DFT results

DFT (r2SCAN) run on Sr3In2Ga4 (C2/m) finished: electrons per atom (filled shells, Ga 4p) = 2.6, band centre from the Fermi level (filled shells, Ga 4p) = -2.10 eV
DFT (r2SCAN) run on As3Hf2Ni3 (Pnma) finished: electrons per atom (filled shells, Hf 5d) = 3.2, band centre from the Fermi level (filled shells, Hf 5d) = -3.37 eV, electrons per atom (filled shells, Ni 3d) = 8.9, band centre from the Fermi level (filled shells, Ni 3d) = -2.32 eV, electrons per atom (filled shells, As 4s) = 1.5, band centre from the Fermi level (filled shells, As 4s) = -12.61 eV
DFT (r2SCAN) run on La2NRu2Sn2 (C2/m) finished: electrons per atom (filled shells, Sn 5s) = 1.3, band centre from the Fermi level (filled shells, Sn 5s) = -7.79 eV, electrons per atom (filled shells, Sn 5p) = 2.7, band centre from the Fermi level (filled shells, Sn 5p) = -2.70 eV, electrons per atom (filled shells, N 2p) = 3.8, band centre from the Fermi level (filled shells, N 2p) = -5.56 eV
DFT (r2SCAN) run on CoTh6Tl2 (P-62m) finished: electrons per atom (filled shells, Th 6d) = 2.9, band centre from the Fermi level (filled shells, Th 6d) = -1.62 eV, electrons per atom (filled shells, Th 5f) = 0.4, band centre from the Fermi level (filled shells, Th 5f) = -1.04 eV, electrons per atom (filled shells, Co 3d) = 7.8, band centre from the Fermi level (filled shells, Co 3d) = -1.88 eV
r2SCAN+rVV10 run on C7H17Cl2F3N2O4Pt (P-1) finished: electrons per atom (filled shells, N 2p) = 3.6, band centre from the valence band top (filled shells, N 2p) = -6.14 eV, electrons per atom (filled shells, H 1s) = 0.6, band centre from the valence band top (filled shells, H 1s) = -5.85 eV, electrons per atom (filled shells, Pt 5d) = 7.9, band centre from the valence band top (filled shells, Pt 5d) = -3.63 eV
r2SCAN+rVV10 run on rock-salt SrTe (Fm-3m) finished: electrons per atom (filled shells, Te 5s) = 1.8, band centre from the valence band top (filled shells, Te 5s) = -9.72 eV, electrons per atom (filled shells, Te 5p) = 5.4, band centre from the valence band top (filled shells, Te 5p) = -1.30 eV
r2SCAN+rVV10 run on Tl2Cu2PuSe4 (C2/m) finished: electrons per atom (filled shells, Tl 6s) = 1.9, band centre from the Fermi level (filled shells, Tl 6s) = -5.05 eV, electrons per atom (filled shells, Tl 6p) = 0.9, electrons per atom (filled shells, Cu 3d) = 9.7, band centre from the Fermi level (filled shells, Cu 3d) = -2.34 eV, electrons per atom (filled shells, Pu 6d) = 2.5
DFT (r2SCAN) run on AgInO8S2 (R-3) finished: electrons per atom (filled shells, Ag 4d) = 10, band centre from the valence band top (filled shells, Ag 4d) = -0.58 eV, electrons per atom (filled shells, In 5s) = 0.5, band centre from the valence band top (filled shells, In 5s) = -7.60 eV, electrons per atom (filled shells, In 5p) = 0.8, band centre from the valence band top (filled shells, In 5p) = -6.42 eV
DFT (r2SCAN) run on Sc3Pd2In (P4/mmm) finished: electrons per atom (filled shells, Sc 3d) = 1.8, band centre from the Fermi level (filled shells, Sc 3d) = -2.20 eV, electrons per atom (filled shells, Pd 4d) = 9.3, band centre from the Fermi level (filled shells, Pd 4d) = -3.69 eV, electrons per atom (filled shells, In 5s) = 1.2, band centre from the Fermi level (filled shells, In 5s) = -5.90 eV
DFT (r2SCAN) run on YAgHfS4 (Imma) finished: electrons per atom (filled shells, Ag 4d) = 9.8, band centre from the valence band top (filled shells, Ag 4d) = -2.96 eV, electrons per atom (filled shells, Y 4d) = 1.7, electrons per atom (filled shells, Hf 5d) = 2.5, electrons per atom (filled shells, S 3p) = 4.8, band centre from the valence band top (filled shells, S 3p) = -2.70 eV
DFT (r2SCAN) run on Sc3Ir2In (P4/mmm) finished: electrons per atom (filled shells, Sc 3d) = 1.8, band centre from the Fermi level (filled shells, Sc 3d) = -2.73 eV, electrons per atom (filled shells, Ir 5d) = 8.1, band centre from the Fermi level (filled shells, Ir 5d) = -3.23 eV, electrons per atom (filled shells, In 5s) = 1.2, band centre from the Fermi level (filled shells, In 5s) = -5.83 eV
DFT (r2SCAN) run on S8ZnZr4 (R-3m) finished: electrons per atom (filled shells, Zn 3d) = 10, band centre from the Fermi level (filled shells, Zn 3d) = -7.83 eV, electrons per atom (filled shells, Zr 4d) = 2.7, electrons per atom (filled shells, S 3p) = 4.7, band centre from the Fermi level (filled shells, S 3p) = -3.87 eV